Simulation summary

r²SCAN+U run on Mg14ZnNiO16 (P4/mmm, no. 123) finished: CV,m at 50 K = 19 J/(mol K), CV,m at 100 K = 144 J/(mol K), CV,m at 200 K = 438 J/(mol K), CV,m at 298 K = 595 J/(mol K), CV,m at 600 K = 739 J/(mol K), CV,m at 1000 K = 774 J/(mol K)
PBEsol+DMFT run on vanadium(IV) sulfide (VS2) (P63/mmc, no. 194) finished: γel = 8.736 mJ/(mol K²)
DFT-r2SCAN run on In8Sn3Bi2 (C2/m) finished: energy above hull (E_hull) = 99 meV/atom, E_coh per atom = 2.51 eV per atom, DOS(EF) = 0.47 per eV per atom, unrenormalized Sommerfeld coefficient γ0 = 14.4 mJ/(mol K²), calculated density = 7.56 g/cm^3, ΔHf (incl. SOC) = 0.072 eV per atom
DFT-r2SCAN run on CaNi4Sn12 (Im-3) finished: energy above hull (E_hull) = 51 meV/atom, E_coh per atom = 3.66 eV per atom, DOS(EF) = 0.43 per eV per atom, unrenormalized Sommerfeld coefficient γ0 = 17.2 mJ/(mol K²), calculated density = 7.29 g/cm^3, ΔHf (incl. SOC) = -0.144 eV per atom
PBEsol+DMFT run on Mn2Fe3Co2 (I4mm, no. 107) finished: γel = 60.739 mJ/(mol K²)
DFT-r2SCAN run on CaPd(BO3)2 (R-3, no. 148) finished: CV,m at 50 K = 15 J/(mol K), CV,m at 100 K = 54 J/(mol K), CV,m at 200 K = 116 J/(mol K), CV,m at 298 K = 155 J/(mol K), CV,m at 600 K = 211 J/(mol K), CV,m at 1000 K = 233 J/(mol K)
PBEsol+DMFT run on Hf2ZrV3N6 (P-62m) finished: γel = 16.45 mJ/(mol K²)
DFT-r2SCAN run on TaW2Fe9 (R-3m, no. 166) finished: energy above hull (E_hull) = 198 meV/atom, E_coh per atom = 5.32 eV per atom, DOS(EF) = 0.83 per eV per atom, unrenormalized Sommerfeld coefficient γ0 = 23.5 mJ/(mol K²), calculated density = 11.3 g/cm^3, ΔHf (incl. SOC) = 0.171 eV per atom
DFT-r2SCAN run on Mg4Sn5 (I4/mmm, no. 139) finished: energy above hull (E_hull) = 206 meV/atom, E_coh per atom = 2.54 eV per atom, DOS(EF) = 0.49 per eV per atom, unrenormalized Sommerfeld coefficient γ0 = 10.35 mJ/(mol K²), calculated density = 5.21 g/cm^3, ΔHf (incl. SOC) = 0.035 eV per atom
r²SCAN+U run on RbNi2F6 (Fd-3m, no. 227) finished: energy above hull (E_hull) = 21 meV/atom, DOS(EF) = 0.16 per eV per atom, unrenormalized Sommerfeld coefficient γ0 = 3.42 mJ/(mol K²), calculated density = 4.13 g/cm^3
r²SCAN+U run on YBiFe2O6 (R3, no. 146) finished: CV,m at 50 K = 33 J/(mol K), CV,m at 100 K = 86 J/(mol K), CV,m at 200 K = 165 J/(mol K), CV,m at 298 K = 202 J/(mol K), CV,m at 600 K = 236 J/(mol K), CV,m at 1000 K = 244 J/(mol K)
r²SCAN+U run on double perovskite Y2CoMnO6 finished: mean atomic volume Vat (T = 300 K) = 11.11 Å3/atom, crystal density (300 K) = 5.80 g/cm^3, B_static = 190 GPa, B(0 K) = 184 GPa, B(300 K) = 182 GPa, isobaric heat capacity at room temperature = 197 J/(mol K)